Calculated properties

DFT-r2SCAN predicts that Pd2Ag2Al in I4/mmm, No. 139 has a unit-cell volume (10 atoms) of 155.1 Å³. DFT (LDA) gives BePd2 in I4/mmm, No. 139 a volume of the unit cell of 70.83 Å³, a number of atoms in the cell of 6 and a volume per atom of 11.80 Å³. r2SCAN+U gives CaCu3O4 in Pm-3n, No. 223 a cell volume V of 171.5 Å³ and a number of atoms in the cell of 16. PET-OMat-S (machine-learned potential) predicts that ZrCrMo4N6 in P3m1, No. 156 has a volume of the unit cell of 122.2 Å³, a number of formula units Z of 1 and a volume per atom of 10.19 Å³. PET-OMat-S (machine-learned potential) gives C1b MnPtSb a unit cell volume (Z = 4) of 241.7 Å³ and a volume per atom of 20.14 Å³. MACE-MPA-0 (machine-learned potential) gives NaNbSeS in P-6m2, No. 187 a volume of the conventional unit cell (8 atoms) of 156.7 Å³. PET-OMat-S (machine-learned potential) predicts that Li2TaNbO6 in C2/m, No. 12 has a cell volume V of 511.3 Å³ and a number of formula units Z of 4. DFT-r2SCAN gives CrRuP in Pnma a volume of the unit cell (Z = 4) of 160.2 Å³. DFT-PBEsol gives stannite-type Cu2ZnSnS4 a unit-cell volume (16 atoms) of 310.9 Å³. PET-OMat-S (machine-learned potential) predicts that MgAl2Si2 in P-3m1, No. 164 has a volume of the unit cell of 96.14 Å³ and a number of atoms in the cell of 5. DFT-r2SCAN gives CdAg3 in C2/m a volume of the conventional unit cell (8 atoms) of 144.1 Å³ and a volume per atom of 18.01 Å³. PET-OMat-S+D3(BJ) (machine-learned potential) gives Cd2HgSTe2 in Imm2, No. 44 a cell volume (12 atoms) of 378.2 Å³ and a volume per atom of 31.51 Å³.